First-principles data

Compound, Symmetry, System, Method, Remark, Result
Ca1 In2 O4, "P21/m, monoclinic", -, r2SCAN, -, direction-averaged optical dielectric constant 3.795; mean long-wavelength refractive index 1.948
As9Ge11P12Se68 glass, -, -, r2SCAN+rVV10, a learned potential made the glass; its conductivities tend to be high, amorphous limit of thermal conductivity (Cahill–Pohl) at room temperature 0.28 W/m·K; Cahill–Pohl κ_min(T → ∞) 0.28 W/m·K; longitudinal sound velocity v_l 2.30 km s⁻¹; shear wave velocity 1.25 km s⁻¹
Ba2SrTi2O7, I4/mmm, holes, r2SCAN + SOC, -, "Seebeck coefficient (1e+18 cm⁻³ doping, 600 K) 853 μV K⁻¹; Seebeck coefficient (1e+19 cm⁻³ doping, 600 K) 655 μV K⁻¹; Seebeck coefficient (1e+20 cm⁻³ doping, 600 K) 456 μV K⁻¹; Seebeck coefficient (1e+21 cm⁻³ doping, 600 K) 258 μV K⁻¹"
Ag1 K1 Te1, "P63/mmc, hexagonal", -, r2SCAN + SOC, -, E_g (r2SCAN+SOC) 0.85 eV
Ca1 O4 Y2, "Cmcm, orthorhombic", -, r2SCAN shifted to the HSE06 gap, -, n_∞ 1.90; ε_∞ 3.62; refractive index n (λ = 589 nm) 1.93; long-wavelength birefringence 0.062; refractive-index anisotropy at 589 nm 0.067; V_d 43
CaS2O6, R3, -, rVV10, -, elastic stiffness constant C33 20.72 GPa; elastic stiffness constant C44 1.93 GPa; Poisson's ratio from the Hill-averaged bulk and shear moduli 0.302
Ag3 Mn4 O12 Zr1, "Im-3, cubic", -, r2SCAN+U, -, interband ε_2 at 3 eV 6.7; interband ε_2 at 5 eV 4.8
Cl4 Li2 V1, "Cmmm, orthorhombic", -, r2SCAN+U, -, hull distance 0.0 meV per atom; density 2.52 g/cm3
Hg1 Li2 Sn1 Te4, "I-42m, tetragonal", -, HSE06, -, theoretical band gap 1.24 eV
ordered Hf1.5Ti0.5Rh, "P4/mmm, tetragonal", -, r2SCAN, -, electric field gradient V_zz at Ti 4.92 ×10²¹ V/m²; EFG asymmetry (Ti) 0.00; magnitude of e²qQ/h at the Ti site 29.4 MHz; highest pure quadrupole resonance frequency of titanium 6.30 MHz; electric field gradient V_zz at Rh -5.88 ×10²¹ V/m²; EFG asymmetry (Rh) 0.00
As2 Ba1 Cu4 Sb1, "P4/mmm, tetragonal", -, r2SCAN, -, interband ε_2 at 3 eV 7.8; interband ε_2 at 5 eV 7.8
Nd2 Rb3 Sm1 Te6, "C2/m, monoclinic", -, r2SCAN+rVV10, 4f levels left out, hull distance 0.0 meV per atom; density 5.24 g/cm3; formation energy with SOC -1.657 eV/atom